Simulation summary

rock-salt lead(II) telluride, vacant Te site, optimal growth conditions for forming the defect by r2SCAN+rVV10 with HSE06 band edges (remark: further charges may be stable) -> energy of formation for net charge +2 with the electron chemical potential at the VBM -0.01 eV, energy of formation for net charge +1 with the electron chemical potential at the VBM 0.74 eV, energy of formation for net charge 0 with the electron chemical potential at the VBM 1.36 eV
IrS<sub>2</sub> (iridium(IV) sulfide) [Pnma], F-on-S substitution, 4c position, (x, y, z) = (0.49, 0.25, 0.72), growth chemical potentials minimizing the defect's E<sub>form</sub> by r2SCAN with HSE06 band edges -> energy of formation for net charge +1 with the electron chemical potential at the VBM -0.03 eV, energy of formation for net charge 0 with the electron chemical potential at the VBM 0.76 eV, energy of formation for net charge -1 with the electron chemical potential at the VBM 1.68 eV
barium magnesium fluoride (Ba<sub>2</sub>Mg<sub>3</sub>F<sub>10</sub>) [C2/m], O-on-F substitution, 4i site, fractional coordinates 0.37, 0, 0.26, growth regime where this defect forms most readily by r2SCAN with HSE06 band edges -> energy of formation for net charge 0 with the electron chemical potential at the VBM 1.67 eV, energy of formation for net charge -1 with the electron chemical potential at the VBM 6.06 eV
barium strontium oxide (Ba<sub>3</sub>Sr<sub>4</sub>O<sub>7</sub>) [Immm], K-on-Ba substitution, 4i site, fractional coordinates 0, 0, 0.15, growth regime where this defect forms most readily by r2SCAN with HSE06 band edges (remark: further charges may be stable) -> energy of formation for net charge +1 with the electron chemical potential at the VBM 0.96 eV
rock-salt SrS [Fm-3m], Sr vacancy, in the growth that favours it most by r2SCAN+rVV10 with HSE06 band edges -> energy of formation for net charge -2 with the electron chemical potential at the VBM 4.97 eV
Cs5Nb2S4Cl9 [Immm], Br on Cl's site, site 2b at 0 0.5 0.5, in the growth that favours it most by r2SCAN+rVV10 with HSE06 band edges -> energy of formation for net charge 0 with the electron chemical potential at the VBM 0.17 eV
double perovskite MoMgBa<sub>2</sub>O<sub>6</sub>, F-on-O substitution, optimal growth conditions for forming the defect by r2SCAN with HSE06 band edges (remark: further charges may be stable) -> energy of formation for net charge +1 with the electron chemical potential at the VBM -2.68 eV
orthorhombic perovskite TmLaO<sub>3</sub>, Zr-on-La substitution, optimal growth conditions for forming the defect by r2SCAN with HSE06 band edges -> energy of formation for net charge +1 with the electron chemical potential at the VBM -2.82 eV, energy of formation for net charge 0 with the electron chemical potential at the VBM 2.12 eV, energy of formation for net charge -2 with the electron chemical potential at the VBM 12.61 eV, energy of formation for net charge -3 with the electron chemical potential at the VBM 18.34 eV
zinc indium tin phosphide (ZnIn<sub>2</sub>SnP<sub>4</sub>) [I-42m], Sn-on-In antisite defect, optimal growth conditions for forming the defect by r2SCAN with HSE06 band edges -> energy of formation for net charge +1 with the electron chemical potential at the VBM -0.76 eV, energy of formation for net charge 0 with the electron chemical potential at the VBM 0.69 eV
V<sub>2</sub>O<sub>11</sub>Se<sub>2</sub> [C2/c], vacant vanadium site, at the chemical potentials of the host's decomposition phases by r2SCAN with HSE06 band edges -> energy of formation for net charge +2 with the electron chemical potential at the VBM 0.60 eV, energy of formation for net charge 0 with the electron chemical potential at the VBM 2.93 eV, energy of formation for net charge -2 with the electron chemical potential at the VBM 7.05 eV, energy of formation for net charge -3 with the electron chemical potential at the VBM 11.65 eV
NaLuS<sub>2</sub> (sodium lutetium sulfide) [R-3m], interstitial Na, optimal growth conditions for forming the defect by r2SCAN with HSE06 band edges -> energy of formation for net charge +1 with the electron chemical potential at the VBM -1.34 eV, energy of formation for net charge 0 with the electron chemical potential at the VBM 1.89 eV
argyrodite (Ag<sub>8</sub>GeS<sub>6</sub>), H interstitial defect, optimal growth conditions for forming the defect by r2SCAN with HSE06 band edges -> energy of formation for net charge +1 with the electron chemical potential at the VBM 0.22 eV, energy of formation for net charge 0 with the electron chemical potential at the VBM 1.74 eV, energy of formation for net charge -1 with the electron chemical potential at the VBM 3.42 eV
2H delafossite silver cobalt oxide, Dy-on-Ag substitution, optimal growth conditions for forming the defect by r2SCAN with HSE06 band edges (remark: further charges may be stable) -> energy of formation for net charge +2 with the electron chemical potential at the VBM 2.14 eV
copper hafnium telluride (Cu<sub>2</sub>HfTe<sub>3</sub>) [C2/m], interstitial Cu, optimal growth conditions for forming the defect by r2SCAN with HSE06 band edges -> energy of formation for net charge +1 with the electron chemical potential at the VBM 0.56 eV, energy of formation for net charge 0 with the electron chemical potential at the VBM 1.05 eV, energy of formation for net charge -1 with the electron chemical potential at the VBM 2.38 eV
indium aluminum nitride (In<sub>2</sub>AlN<sub>3</sub>) [Cmc2<sub>1</sub>], Mg-on-Al substitution, at the chemical potentials of the host's decomposition phases by r2SCAN with HSE06 band edges (remark: further charges may be stable) -> energy of formation for net charge 0 with the electron chemical potential at the VBM 1.97 eV, energy of formation for net charge -1 with the electron chemical potential at the VBM 2.54 eV
GeP<sub>2</sub> (germanium diphosphide) [Pbam], C-on-P substitution, 4h position, fractional coordinates 0.05, 0.9, 0.5, optimal growth conditions for forming this defect by r2SCAN+rVV10 with HSE06 band edges -> energy of formation for net charge +1 with the electron chemical potential at the VBM 3.10 eV, energy of formation for net charge 0 with the electron chemical potential at the VBM 2.44 eV, energy of formation for net charge -1 with the electron chemical potential at the VBM 3.17 eV